Computed values

Formula  Symmetry  System  Method  Remark  Result
orthorhombic RuSb2(101) contacted by tetragonal VNi3(001)  -  -  r2SCAN+rVV10 with HSE06 band edges  this method failed a lab check: a barrier's change between two metals on one substrate  electron barrier 0.13 eV; hole barrier 0.39 eV
hexagonal GaS(0001) contacted by hexagonal V2AlC(0001)  -  -  r2SCAN+rVV10 with HSE06 band edges  this method failed a lab check: a barrier's change between two metals on one substrate  electron barrier 0.932 eV; hole barrier 1.35 eV
BaCuPd2F8  No. 2  -  r2SCAN+U  -  field gradient Vzz (Ba) 16.3 ×10²¹ V/m²; field gradient's asymmetry (Ba) 0.86; quadrupole coupling size (Ba) 92.8 MHz; highest NQR line (Ba) 51.8 MHz; field gradient Vzz (Cu) 21.1 ×10²¹ V/m²; field gradient's asymmetry (Cu) 0.88
Ti3Ag2In3  No. 71  -  r²SCAN  -  bulk modulus 100 GPa
post-perovskite CaIrO3  -  -  revPBE  -  spin moment of Ir 0.37 μB
BaPt3P  No. 129  -  r²SCAN  -  resistivity times mean free path along worst axis 21.4 ×10⁻¹⁶ Ω m²
half-Heusler ZrRhSb  -  H interstitial (H_i), in the growth that favours it most  r2SCAN with HSE06 band edges  -  formation energy with Fermi level at valence band top (charge +1) 0.91 eV; formation energy with Fermi level at valence band top (charge -1) 2.94 eV
YAu2In  No. 225  on the lattice of ZrAu2In  r²SCAN  without LO-TO splitting  highest zone-center phonon 176 cm-1
Ti3Pd5  No. 123  at 20 GPa  r2SCAN+SOC  -  volume 14.0 Å³/atom
Ag2InS3  No. 9  -  r²SCAN  -  states at the Fermi level 0.57 per eV per atom
cubic CaTa2O6  -  -  r2SCAN shifted to the HSE06 gap  -  refractive index at long wavelengths 2.10; electronic permittivity 4.43; refractive index at 589 nm 2.17; Abbe number 24; onset of direct absorption at 1 per μm 4.17 eV; theoretical onset above band gap 0.18 eV
SrMg2Rh  No. 160  -  PET-MAD-S 1.6 (machine-learned potential)  without LO-TO splitting  highest zone-center phonon 326 cm-1
Ag3F4  No. 122  -  r²SCAN  -  nearest neighbours (Ag–F) 2.15 Å
NpAs2  No. 129  -  r²SCAN  -  sizes of spin moments (with spin-orbit coupling, Np) 2.91 μB
Ba3(VO)2(PO4)4  No. 2  -  r²SCAN  -  electron mass (along a) 2.3 m_e
KClF6  R-3  +2.25% uniaxial strain along [11-20], other dimensions held  HSE06+BSE  -  binding energy of the lowest direct exciton 2.837 eV; energy of the lowest bright exciton 2.467 eV
ordered Mg0.125Zn0.875O  No. 8  -  r2SCAN shifted to the HSE06 gap  -  onset of direct absorption at 1 per μm 2.84 eV; theoretical onset above band gap 0.02 eV; onset of direct absorption at 10 per μm 3.53 eV; direct absorption at 589 nm 0.00 per μm; efficiency of an ideal solar cell 0.5 μm thick by direct absorption 6.5 %
Mo2Rh5Pt  No. 38  -  r²SCAN  metallic, and in good metals electrons carry most of the heat  bulk over shear modulus 2.27; longitudinal sound speed 5.96 km/s; transverse sound speed 3.14 km/s; mean sound speed 3.51 km/s; Debye temperature 432 K; minimum lattice thermal conductivity 1.2 W/(m K)
Sr4CuGa3  Pmm2  -  r²SCAN  -  field gradient Vzz (Cu) -4.30 ×10²¹ V/m²; field gradient's asymmetry (Cu) 0.08; quadrupole coupling size (Cu) 22.9 MHz; highest NQR line (Cu) 11.5 MHz
BaIn2Si3O10  No. 11  -  r²SCAN  -  mean Bader basin volume (Ba) 24.1 Å³; mean Bader basin volume (In) 12.0 Å³; mean Bader basin volume (Si) 2.8 Å³; mean Bader basin volume (O) 14.8 Å³
In0.25Ga0.75As0.125Sb0.875/AlSb heterojunction, coherently strained to (001)-oriented GaSb  -  -  HSE06 + SOC  -  electron barrier from the first layer into the second 0.665 eV; hole barrier from the first layer into the second 0.430 eV; theoretical first layer's gap 0.361 eV; theoretical second layer's gap 1.46 eV
Co7Sn8  No. 10  -  r²SCAN  -  log moment slope with log volume 0.98; hydrostatic bulk modulus 113 GPa
Y2Ag2US6  No. 12  -  r²SCAN  -  effective density of valence states at 300 K 2.5e+20 per cm³; distance to the next valence band of its spin 0.05 eV; distance to the valence top of the other spin 1.14 eV
Ti4Cr2Ga3C3  No. 15  -  r²SCAN  -  formation energy -0.61 eV/atom
Fe10OF19  No. 1  -  r2SCAN+U shifted to the HSE06 gap  -  refractive index at 589 nm (at 39° from a) 1.60; refractive index at 589 nm (at 36° from c) 1.62; refractive index at 589 nm (at 40° from b) 1.71
RhAl3S6  No. 148  -  GGA-PBEsol  -  hole mass (harmonic mean over directions) 2.501 m_e; shear modulus (Hill average) 50.73 GPa; Young's modulus (Hill average) 126.4 GPa; elastic constant C11 166.9 GPa; elastic constant C12 47.55 GPa
scheelite CaWO4  -  Cl interstitial (Cl_i)  the study of a defect (r2SCAN, against HSE06's band edges)  -  defect's formation energy in mid-gap, under the growth that favours it 4.14 eV; mid-gap cost of interstitial Cl from its element 2.94 eV
Ti8Fe6CoIr  I4/mmm  -  r²SCAN  doubtful  volume 13.3 Å³/atom
Sr5Ag2  C2/c  -  r²SCAN  metallic, and in good metals electrons carry most of the heat  bulk over shear modulus 2.73; longitudinal sound speed 2.68 km/s; transverse sound speed 1.33 km/s; mean sound speed 1.49 km/s; Debye temperature 129 K; minimum lattice thermal conductivity 0.25 W/(m K)
LaCo2Al10  No. 63  -  r²SCAN  -  volume 15.7 Å³/atom
Co2Ni5Ir  Immm  -  r2SCAN + SOC  -  magnetic hardness parameter 2.17; bound on the energy product 217 kJ/m³; spin magnetisation 1.04 T
Li2RaGeTe2Se2  No. 42  -  GGA-PBEsol  -  hole mass (harmonic mean over directions) 0.664 m_e; energy of mixing from Li2RaGeSe4 and Li2RaGeTe4 in the I-42m structure 11.54 meV/atom